Computed values

GGA-PBEsol predicts that Fe4CoPd2Ni in I4/mmm (+2.4% (001) biaxial strain, out-of-plane dimension fixed) has an energy relative to the unstrained cell of 17.82 meV/atom and a mean in-plane stress, positive in tension of 9.399 GPa.
GFN1-xTB (tight binding) gives Al3P2As in I-4m2 ((001) biaxial strain, ε = +3%) an energy relative to the unstrained cell of 10.52 meV/atom and a mean in-plane stress, positive in tension of 2.500 GPa.
Stillinger-Weber (force field) gives Hg2Cd3S4Te in R3m ((10-10) biaxial strain, ε = +1.5%) an energy relative to the unstrained cell of 3.875 meV/atom and a mean in-plane stress, positive in tension of 1.557 GPa.
GGA-PBEsol predicts that NiGe2 in Cmce ((010) biaxial strain, ε = +2%) (remark: doubtful) has an energy relative to the unstrained cell of 8.559 meV/atom.
r²SCAN predicts that Cd3ZnS2Te2 in R3m (+1% biaxial strain in the (0001) plane) has an energy relative to the unstrained cell of 1.620 meV/atom and a mean in-plane stress, positive in tension of 0.898 GPa.
GGA-PBEsol predicts that MoGeO2 in C2/m ((010) biaxial strain, ε = -2%) (remark: doubtful) has an energy relative to the unstrained cell of 8.940 meV/atom.
PBEsol+D3(BJ) gives chalcopyrite ZnGeAs2 in I-42d (-3% uniaxial strain along [100]) an energy relative to the unstrained cell of 4.425 meV/atom and a uniaxial stress, positive in tension of -2.076 GPa.
GFN1-xTB (tight binding) gives SnGe3Si6 in R3m ((0001) biaxial strain, ε = +1.2%) an energy relative to the unstrained cell of 2.865 meV/atom and a mean in-plane stress, positive in tension of 1.641 GPa.
Stillinger-Weber (force field) gives Cd3ZnSSe3 in P3m1 (under uniaxial strain of +0.75% in the [1-100] direction) an energy relative to the unstrained cell of 0.399 meV/atom and a uniaxial stress, positive in tension of 0.668 GPa.
GGA-PBEsol predicts that ZnAlAsS in R3m ((10-10) biaxial strain, ε = +3%) has an energy relative to the unstrained cell of 15.81 meV/atom and a mean in-plane stress, positive in tension of 3.895 GPa.
GFN1-xTB (tight binding) gives Al5PAs4 in R-3m (uniaxial strain ∥ [0001]: +3.6%, transverse dimensions constant) an energy relative to the unstrained cell of 7.739 meV/atom and a uniaxial stress, positive in tension of 3.831 GPa.
PET-OMAD-S+D3(BJ) (machine-learned potential) predicts that Ga2Al2As3Sb in C2 ((001) biaxial strain, ε = -1%) has an energy relative to the unstrained cell of 1.748 meV/atom and a mean in-plane stress, positive in tension of -1.191 GPa.
GGA-PBEsol gives ScAg2O4 in I41/a (under uniaxial strain of +1.5% in the [001] direction) an energy relative to the unstrained cell of 1.464 meV/atom and a uniaxial stress, positive in tension of 2.820 GPa.
r²SCAN gives HfO2 in P42/nmc (strained +4.5% in shear between [001] and [110]) an energy relative to the unstrained cell of 1.532 meV/atom and a shear stress of 1.007 GPa.
r²SCAN gives ZnS in P63mc (uniaxial strain ∥ [1-100]: +1%, transverse dimensions constant) an energy relative to the unstrained cell of 0.794 meV/atom and a uniaxial stress, positive in tension of 1.301 GPa.
WC predicts that NaAgGa2Te4 in I-4 ((001) biaxial strain, ε = -1.5%) has an energy relative to the unstrained cell of 1.363 meV/atom and a mean in-plane stress, positive in tension of -0.463 GPa.
MACE-MPA-0 (machine-learned potential) gives RbCrVCl6 in P-31c ((0001) biaxial strain, ε = +1.5%) an energy relative to the unstrained cell of 1.954 meV/atom and a mean in-plane stress, positive in tension of 0.711 GPa.
PET-OMAD-S (machine-learned potential) gives wurtzite ZnSe in P63mc (-1.5% biaxial strain in the (10-10) plane) an energy relative to the unstrained cell of 3.645 meV/atom and a mean in-plane stress, positive in tension of -1.740 GPa.
MACE-MPA-0 (machine-learned potential) predicts that In4SeS in Amm2 ((001) biaxial strain, ε = +1.5%) has an energy relative to the unstrained cell of 1.347 meV/atom and a mean in-plane stress, positive in tension of 0.515 GPa.
r²SCAN predicts that Ba2TlPCl2 in P-6m2 ((0001) biaxial strain, ε = +1.5%) has an energy relative to the unstrained cell of 2.484 meV/atom and a mean in-plane stress, positive in tension of 0.847 GPa.
CHGNet 0.3.0 (machine-learned potential) predicts that CoN in F-43m (-2% biaxial strain in the (110) plane) has an energy relative to the unstrained cell of 0.229 meV/atom and a mean in-plane stress, positive in tension of -0.638 GPa.
r²SCAN gives SrSbBiO6 in P312 (under uniaxial strain of +3% in the [11-20] direction) an energy relative to the unstrained cell of 6.006 meV/atom and a uniaxial stress, positive in tension of 4.315 GPa.
EAM (force field) gives Co3Pt2 in P-3m1 (+1.5% biaxial strain in the (0001) plane, other dimensions held) an energy relative to the unstrained cell of 8.675 meV/atom and a mean in-plane stress, positive in tension of 6.995 GPa.
PET-MAD-S 1.6 (machine-learned potential) gives InGa5P3Sb3 in P3m1 ((11-20) biaxial strain, ε = -3%) an energy relative to the unstrained cell of 18.03 meV/atom and a mean in-plane stress, positive in tension of -3.872 GPa.
MACE-MPA-0 (machine-learned potential) predicts that MgZrIrCo in F-43m (+3% (110) biaxial strain, out-of-plane dimension fixed) has an energy relative to the unstrained cell of 26.25 meV/atom and a mean in-plane stress, positive in tension of 8.098 GPa.
r²SCAN gives SnS in Pnma (uniaxial strain ∥ [001]: +2.4%, transverse dimensions constant) (remark: doubtful: it relaxed to a cell whose proportions differ from the given one's by over 8%) an energy relative to the unstrained cell of 1.155 meV/atom and a uniaxial stress, positive in tension of 0.647 GPa.
PET-MAD-S 1.6 (machine-learned potential) gives orthorhombic Ni2Si ((100) biaxial strain, ε = -0.75%) an energy relative to the unstrained cell of 1.305 meV/atom and a mean in-plane stress, positive in tension of -2.659 GPa.
r²SCAN predicts that SrSi2-type BaSi2 ((111) biaxial strain, ε = -1%) has an energy relative to the unstrained cell of 2.179 meV/atom and a mean in-plane stress, positive in tension of -1.400 GPa.
PET-OMat-S (machine-learned potential) predicts that Fe3CoN4 in P-43m (+0.5% biaxial strain in the (001) plane) has an energy relative to the unstrained cell of 0.264 meV/atom and a mean in-plane stress, positive in tension of 0.935 GPa.
PET-OMAD-S (machine-learned potential) gives TiVGe2 in Pmm2 ((100) biaxial strain, ε = +3%) an energy relative to the unstrained cell of 17.66 meV/atom and a mean in-plane stress, positive in tension of 6.912 GPa.
MACE-MPA-0 (machine-learned potential) predicts that ZrCoGe in Pnma (+1% biaxial strain in the (001) plane, other dimensions held) has an energy relative to the unstrained cell of 3.531 meV/atom and a mean in-plane stress, positive in tension of 3.537 GPa.
r²SCAN gives TiSn3S7Se in R3m (under uniaxial strain of -1% in the [0001] direction) an energy relative to the unstrained cell of 0.691 meV/atom and a uniaxial stress, positive in tension of -0.874 GPa.